Calculations on Mo2SSeTe2 [R3m] with r²SCAN+D3(BJ) yield a unit cell volume (hexagonal axes, 18 atoms) of 394.7 Å³ and a volume per atom of 21.93 Å³.
Calculations on VRh [Cmcm] with HSE06 yield a unit cell volume of 212.0 Å³ and a number of atoms in the cell of 16.
With HSE06, we obtain for hexagonal strontium diiodide (SrI$_{2}$) [P6$_{3}$/mmc] a unit cell volume (Z = 2) of 234.9 Å³ and a volume per atom of 39.14 Å³.
Calculations on orthorhombic ordered Sr$_{0.25}$Ca$_{0.75}$S [Cmmm] with HSE06 yield a unit cell volume (16 atoms) of 388.4 Å³.
Calculations on Hf3N4 [R-3m] with r²SCAN+D3(BJ) yield a unit cell volume (hexagonal axes, Z = 3) of 249.6 Å³ and a volume per atom of 11.88 Å³.
Calculations on monoclinic In1 O7 Sc1 Si2 [C2] with SevenNet-l3i5 (machine-learned potential) yield a unit cell volume of 267.1 Å³ and a number of formula units Z of 2.
Calculations on c-elemental silicon with r2SCAN yield a unit cell volume (8 atoms) of 161.4 Å³ and a volume per atom of 20.17 Å³.
With r²SCAN+rVV10, we obtain for orthorhombic B1 Er1 H6 [Pmmn] a unit cell volume of 133.3 Å³ and a number of atoms in the cell of 16.
Calculations on monoclinic Pt3 Si5 Zn1 [C2/c] with r2SCAN yield a unit cell volume of 574.2 Å³ and a number of formula units Z of 4.
With r2SCAN, we obtain for orthorhombic uranyl dibromide (UO$_{2}$Br$_{2}$) [Pnma] a unit cell volume of 472.0 Å³ and a number of formula units Z of 4.
With r2SCAN, we obtain for rhombohedral Ni2 Pd2 Zn3 [R-3m] a unit cell volume (hexagonal axes, 21 atoms) of 269.1 Å³ and a volume per atom of 12.81 Å³.
Calculations on orthorhombic Sn2 Te3 [Pnma] with vdW-DF3-opt2 yield a unit cell volume of 645.8 Å³ and a number of atoms in the cell of 20.
Calculations on MnP-type iridium monosilicide with r2SCAN yield a unit cell volume (8 atoms) of 113.0 Å³.
With PBEsol, we obtain for Ce2Li2O2TeS [Imma] a unit cell volume (Z = 4) of 577.6 Å³.
With PET-OMat-S (machine-learned potential), we obtain for rhombohedral Ga1 O3 Sc1 [R3c] a unit cell volume (hexagonal axes) of 330.3 Å³, a number of atoms in the cell of 30 and a volume per atom of 11.01 Å³.
With r2SCAN, we obtain for trigonal Cu2 Mg1 Te2 [P-3m1] a unit cell volume of 109.0 Å³, a number of atoms in the cell of 5 and a volume per atom of 21.81 Å³.
With r²SCAN+rVV10, we obtain for CsK3Te [Pm-3m] a unit cell volume (Z = 1) of 327.6 Å³.
Calculations on K4Co7O16 [P21] with vdW-DF2 yield a unit cell volume of 728.1 Å³ and a number of formula units Z of 2.
Calculations on monoclinic Br4 I2 Pb2 Sr1 [Pm] with r²SCAN+rVV10 yield a unit cell volume of 689.5 Å³, a number of formula units Z of 2 and a volume per atom of 38.31 Å³.
With r²SCAN+rVV10, we obtain for rhombohedral copper indium ditelluride (CuInTe$_{2}$) [R3m] a unit cell volume (hexagonal axes) of 356.9 Å³, a number of atoms in the cell of 12 and a volume per atom of 29.74 Å³.
With PBEsol, we obtain for HfTiC [Cmmm] a unit cell volume (Z = 4) of 172.7 Å³.
Calculations on orthorhombic Al3 As1 In1 Sb3 [Pmc2$_{1}$] with r2SCAN yield a unit cell volume (16 atoms) of 463.0 Å³ and a volume per atom of 28.94 Å³.
With optB88-vdW, we obtain for hexagonal molybdenum(IV) selenide (MoSe$_{2}$) [P6$_{3}$mc] a unit cell volume (Z = 2) of 124.0 Å³ and a volume per atom of 20.67 Å³.
With r²SCAN+U, we obtain for tetragonal As2 O7 V2 [I4$_{1}$md] a unit cell volume of 649.0 Å³ and a number of atoms in the cell of 44.
Calculations on tetragonal Gd2 Ir1 O5 [P4/ncc] with r²SCAN+rVV10 yield a unit cell volume of 407.0 Å³, a number of atoms in the cell of 32 and a volume per atom of 12.72 Å³.
With SOGGA, we obtain for orthorhombic Pt2 Si1 Sn1 [Fdd2] a unit cell volume of 1109 Å³, a number of formula units Z of 16 and a volume per atom of 17.32 Å³.
Calculations on cubic Al1 Ga3 Sb4 [P-43m] with PBEsol yield a unit cell volume of 229.9 Å³ and a number of formula units Z of 1.
With PBE, we obtain for CaP [P-62m] a unit cell volume of 290.2 Å³ and a number of formula units Z of 6.
Calculations on CdScInO4 [R3m] with SevenNet-0 (machine-learned potential) yield a unit cell volume (hexagonal axes, Z = 3) of 298.4 Å³.
Calculations on orthorhombic O2 Sr3 [Fddd] with r2SCAN yield a unit cell volume (Z = 16) of 1838 Å³.
With r²SCAN+rVV10, we obtain for orthorhombic K2 Mg1 S4 Si1 [Fddd] a unit cell volume of 1660 Å³ and a number of formula units Z of 8.
Calculations on orthorhombic Cs3 O4 Re1 [Imm2] with MACE-MPA-0+D3(BJ) (machine-learned potential) yield a unit cell volume of 396.1 Å³ and a number of atoms in the cell of 16.